Calculated properties

Within HSE06 + SOC, mobile holes (h⁺) in zinc chloride (ZnCl₂) (I-42d) is found to have a thermopower at 300 K for a doping level of 1e+18 cm⁻³ of 654 μV K⁻¹, a thermopower at 300 K for a doping level of 1e+19 cm⁻³ of 457 μV K⁻¹, a thermopower at 300 K for a doping level of 1e+20 cm⁻³ of 267 μV K⁻¹ and a thermopower at 300 K for a doping level of 1e+21 cm⁻³ of 118 μV K⁻¹. Within r2SCAN meta-GGA, HfPd₆In₅ (Cmmm) is found to have a shear elastic modulus of 35.2 GPa, a tensile modulus of 97.2 GPa, a Poisson's ratio (μ) of 0.38, a crystal density of 11 g/cm3, a hydrostatic bulk modulus of 134 GPa and a universal anisotropy index A^U of 1.9. VZn2In (P4/mmm) was studied in r2SCAN meta-GGA, where its imaginary dielectric function ε2 (interband only) at 0.5 eV equals 32, its imaginary dielectric function ε2 (interband only) at 0.75 eV equals 28, its imaginary dielectric function ε2 (interband only) at 1 eV equals 26, its imaginary dielectric function ε2 (interband only) at 1.25 eV equals 24, its imaginary dielectric function ε2 (interband only) at 1.5 eV equals 25 and its imaginary dielectric function ε2 (interband only) at 2 eV equals 23. Within SevenNet-0 (machine-learned potential), La₂AuAgSi₂ (P-6m2) (remark: without LO-TO splitting) is found to have a top zone-centre optical mode of 257 cm⁻¹. VFeCoPt (Pmmm) was studied in r2SCAN meta-GGA (remark: metallic, and in good metals electrons carry most of the heat), where its bulk-to-shear modulus ratio equals 1.56, its longitudinal sound velocity equals 5.42 km s⁻¹, its speed of sound (transverse waves) equals 3.19 km s⁻¹, its average sound velocity equals 3.53 km s⁻¹, its Debye temp. equals 449 K and its glass limit of κ_lat equals 1.2 W/(m K). Within AMSET without the carriers' screening of phonons (r2SCAN's bands fitted to HSE06's, with spin-orbit coupling), normal spinel magnesium indium sulfide is found to have an AMSET electron drift mobility at T = 600 K of 25 cm²/(V s), a maximum n-type power factor at 600 K (AMSET) of 10.8 μW/(cm K²), an AMSET thermopower at n = 10¹⁹ cm⁻³ and T = 600 K of -348 μV K⁻¹, a ZT at optimal n-type doping (T = 600 K, assumed κL) of 0.41, an AMSET electron mobility along the second-best axis at 600 K of 25 cm²/(V s) and a Fröhlich scattering rate for electrons in the pristine material at 600 K of 178.6 per ps. Within HSE06 hybrid DFT, La₂Ti₃O₉ (C2/m) is found to have a computed E_gap of 3.56 eV. Sc₂Mn₃Co (C2/m) was studied in r2SCAN meta-GGA, where its average volume per atom equals 15.5 Å^3/atom.